Simulation summary

With rVV10, we obtain for Sn3CdO4 [Amm2] a density of states within about 0.2 eV of the Fermi level of 0.043 states/eV per atom.
With LDA, we obtain for Hf7Si [I4/mmm] a density of states within about 0.2 eV of the Fermi level of 1.129 states/eV per atom.
Calculations on Zr3C2N [P-3m1] with r²SCAN yield a density of states within about 0.2 eV of the Fermi level of 0.167 states/eV per atom, a Drude plasma energy (mean over directions) of 5.173 eV, a Drude plasma energy (in the basal plane) of 5.636 eV, a Drude plasma energy (along c) of 4.094 eV, a resistivity times mean free path, ρλ (mean over directions) of 16.27 10⁻¹⁶ Ω m² and a resistivity times mean free path, ρλ (in the basal plane) of 13.73 10⁻¹⁶ Ω m².
Calculations on Ni2AgCuIn2 [P3m1] (-3% biaxial strain in the (11-20) plane, other dimensions held) with AM05 yield a density of states within about 0.2 eV of the Fermi level of 0.448 states/eV per atom.
Calculations on Sr3ZnN [#221] with SCAN yield a density of states within about 0.2 eV of the Fermi level of 0.678 states/eV per atom.
With r2SCAN+rVV10, we obtain for LaCoAl5 [#123] a density of states within about 0.2 eV of the Fermi level of 0.255 states/eV per atom.
With HSE, we obtain for PtPd2Te6 (10-10) [#148] (film 8.1 angstroms in thickness) a density of states within about 0.2 eV of the Fermi level of 0.386 states/eV per atom.
Calculations on VTi2 [#227] with GGA-PBEsol yield a density of states within about 0.2 eV of the Fermi level of 2.145 states/eV per atom, a spin polarisation near the Fermi level of -30.97 %, an elastic constant C11 of 138.6 GPa, an elastic constant C12 of 105.2 GPa, an elastic constant C44 of -7.37 GPa and a largest spin moment on one atom of 0.472 μB.
Calculations on SrCdO2 [P4/mmm] (on the lattice of SrCuO2) with GGA-PBEsol yield a density of states within about 0.2 eV of the Fermi level of 0.150 states/eV per atom.
With r2SCAN-L, we obtain for IrCu2Al [#10] a density of states within about 0.2 eV of the Fermi level of 0.362 states/eV per atom and a mean Fermi velocity of 6.150 10⁵ m/s.
With GGA-PBEsol, we obtain for AgLa2Y [#123] a density of states within about 0.2 eV of the Fermi level of 1.120 states/eV per atom, a shear modulus (Hill average) of 17.39 GPa, a Young's modulus (Hill average) of 45.73 GPa, an elastic constant C11 of 84.67 GPa, an elastic constant C12 of 13.61 GPa and an elastic constant C13 of 29.46 GPa.
Calculations on Cd7Al [#225] with HSE (remark: doubtful) yield a density of states within about 0.2 eV of the Fermi level of 0.294 states/eV per atom.
Calculations on CoAu3Sn4 [#164] with r2SCAN+rVV10 yield a density of states within about 0.2 eV of the Fermi level of 0.389 states/eV per atom.
Calculations on Hf2ScN [#194] (ε_[11-20] = -1.2%, uniaxial) with GGA-PBEsol yield a density of states within about 0.2 eV of the Fermi level of 1.044 states/eV per atom, an energy relative to the unstrained cell of 1.864 meV/atom and a uniaxial stress, positive in tension of -2.754 GPa.
Calculations on BaCuAlSi2 [I-4m2] (+0.8% uniaxial strain along [001]) with GGA-PBEsol yield a density of states within about 0.2 eV of the Fermi level of 0.246 states/eV per atom, an energy relative to the unstrained cell of 0.449 meV/atom and a uniaxial stress, positive in tension of 0.781 GPa.
Calculations on SrPdCuGe2 [I-4m2] with r²SCAN yield a density of states within about 0.2 eV of the Fermi level of 0.449 states/eV per atom, a Drude plasma energy (mean over directions) of 5.504 eV, a Drude plasma energy (in the basal plane) of 5.152 eV, a Drude plasma energy (along c) of 6.148 eV, a resistivity times mean free path, ρλ (mean over directions) of 12.04 10⁻¹⁶ Ω m² and a resistivity times mean free path, ρλ (in the basal plane) of 12.71 10⁻¹⁶ Ω m².
With rVV10, we obtain for NbTiPtSe6 [#156] a density of states within about 0.2 eV of the Fermi level of 0.441 states/eV per atom, a shear modulus (Hill average) of 23.82 GPa, a Young's modulus (Hill average) of 60.08 GPa, an elastic constant C11 of 117.4 GPa, an elastic constant C12 of 33.47 GPa and an elastic constant C13 of 21.93 GPa.
With LDA, we obtain for Pd2Ag2Zn [#139] a density of states within about 0.2 eV of the Fermi level of 0.233 states/eV per atom.
Calculations on Au5Sn [C2/m] with OFR2 yield a density of states within about 0.2 eV of the Fermi level of 0.287 states/eV per atom.
With HSE, we obtain for Cu2ZnGaTe4 [#82] (ε_[100] = -1%, uniaxial) a density of states within about 0.2 eV of the Fermi level of 0.394 states/eV per atom, an energy relative to the unstrained cell of 0.246 meV/atom and a uniaxial stress, positive in tension of -0.388 GPa.
With HSE, we obtain for YRuSn3 (100) [#107] (film 4.7 angstroms in thickness) (remark: doubtful: the cells may differ in a second way, such as a distortion that only some of them made, so their differences needn't come from the stated change) a density of states within about 0.2 eV of the Fermi level of 0.338 states/eV per atom.
With HSE, we obtain for Pt3Au (110) [#47] (film 9.1 angstroms in thickness) a density of states within about 0.2 eV of the Fermi level of 0.888 states/eV per atom.
Calculations on Ti2Ni4ZnAl [#164] (ε_[1-100] = -1.2%, uniaxial) with BEEF-vdW yield a density of states within about 0.2 eV of the Fermi level of 0.838 states/eV per atom, an energy relative to the unstrained cell of 1.030 meV/atom and a uniaxial stress, positive in tension of -1.914 GPa.
With mBEEF, we obtain for C49 zirconium disilicide a density of states within about 0.2 eV of the Fermi level of 0.216 states/eV per atom.